DFT results

According to r²SCAN, scheelite-type SmVO4 (remark: 4f moments left out) has a magnetic moment of 0.00 μB/formula unit. At the PBEsol level, Co3Ni in Pm-3m shows a magnetic moment per formula unit of 5.55 μB. According to r2SCAN+rVV10, K2Bi2US6 in C2/m has a net magnetic moment of 0.00 μB/formula unit. According to HSE06, Na4IrO4 in C2/m (remark: another spin order may be lower) has a net magnetic moment of 3.00 μB/formula unit. At the r²SCAN level, Ti3VS6 in R-3 shows a net magnetic moment of 0.00 μB/formula unit. At the r²SCAN level, Sc4Rh7Ge6 in Im-3m shows a magnetic moment per formula unit of 0.00 μB. According to r2SCAN+rVV10, NaLiMn2N2 in P4mm has a total magnetic moment of 0.00 μB per formula unit. At the r²SCAN level, Ir2HfSi in Cmcm shows a net magnetic moment of 0.00 μB/formula unit.